DFT results

r2SCAN gives Zr₃RuO in Cmcm, #63 a cell volume V of 335.9 Å³, a number of formula units Z of 4 and a volume per atom of 16.80 Å³.

HSE06 predicts that NaCuCdS2 in P3m1 has a volume of the conventional unit cell of 101.8 Å³, a number of formula units Z of 1 and a volume per atom of 20.37 Å³.